## Cr$_3$Nb in Immm, keeping the VCr$_3$ lattice
MACE-MPA-0 (machine-learned potential) results
softest optical mode frequency at q = 0 (negative if unstable): 196.2 cm⁻¹